First-principles data

| compound | space group | functional | remark | top zone-centre optical mode [cm⁻¹] |
|---|---|---|---|---|
| Mg2PdO4 | Cmmm | r2SCAN | without LO-TO splitting | 608 |